Calculated properties

CsFe2P6O18 (C2/m); r2SCAN+U; maximum local spin magnetic moment μ_spin within a sphere: 3.82 μB; energy of the most stable non-altermagnetic spin configuration with respect to the most stable altermagnetic one: -1.7 meV per magnetic atom
GaTaV2 (P4/mmm); r2SCAN; maximum local spin magnetic moment μ_spin within a sphere: 1.59 μB
CaIrO6Zr (P-31c); r2SCAN; maximum local spin magnetic moment μ_spin within a sphere: 1.15 μB
GeMnO (Cm); r2SCAN; maximum local spin magnetic moment μ_spin within a sphere: 3.56 μB
BCo3In (Pm-3m); r2SCAN; maximum local spin magnetic moment μ_spin within a sphere: 1.18 μB
MnNi4Sn (C2/m); r2SCAN; maximum local spin magnetic moment μ_spin within a sphere: 3.55 μB
BaFe4O7Y (C2); r2SCAN+U; maximum local spin magnetic moment μ_spin within a sphere: 3.54 μB; energy of the most stable non-altermagnetic spin configuration with respect to the most stable altermagnetic one: -126 meV per magnetic atom
FeTi4Zn3 (P4/mmm); r2SCAN; maximum local spin magnetic moment μ_spin within a sphere: 1.65 μB
BeMnRbS3 (Cmcm); r2SCAN; maximum local spin magnetic moment μ_spin within a sphere: 3.63 μB; energy of the most stable non-altermagnetic spin configuration with respect to the most stable altermagnetic one: -25 meV per magnetic atom